Simulation summary

Q: What does HISS give for BaAg$_{2}$SnO$_{4}$ [I222]?
A: The unit-cell volume is 263.7 Å³, the number of formula units Z is 2 and the volume per atom is 16.48 Å³.

Q: What does r2SCAN give for europium hydride chloride (EuHCl) [P4/nmm]?
A: The unit-cell volume is 111.5 Å³ and the number of atoms in the cell is 6.